Computed values

r2SCAN run on FePd8 (I4/mmm) finished: zz component of the Fe electric-field-gradient tensor in its principal axis system = 0.06 ×10²¹ V/m², ηQ(Fe) = 0.00